Simulation summary

tetragonal ordered Mg0.5Cd0.5O (P4/mmm) by GGA-PBE => unit cell volume (4 atoms) 47.70 Å³
trigonal CdZn5Mg3Se9 (P31m) by PET-MAD-S 1.6 (machine-learned potential) => unit cell volume (18 atoms) 441.5 Å³
Cu2HfO3 (P4/nmm) by r²SCAN => unit cell volume (Z = 2) 159.4 Å³
cubic Si4C3Ge (P-43m) by LDA => unit cell volume 99.31 Å³, number of formula units Z 1, volume per atom 12.41 Å³
tetragonal In2HgTe4 (P-42m) by HSE12 => unit cell volume (7 atoms) 251.5 Å³, volume per atom 35.93 Å³
monoclinic Sn2InBi3Se8 (C2/m) by r²SCAN+rVV10 => unit cell volume (28 atoms) 773.9 Å³, volume per atom 27.64 Å³
trigonal V2WTa2C5 (P3m1) by r²SCAN => unit cell volume 104.1 Å³, number of formula units Z 1
orthorhombic CdMg2AsAt3 (Pmm2) by r²SCAN+rVV10 => unit cell volume 261.9 Å³, number of atoms in the cell 7